Calculations on Cs2SrMgBr6 (Fm-3m) with G0W0+BSE yield a refractive index at 589 nm including excitonic effects of 1.772.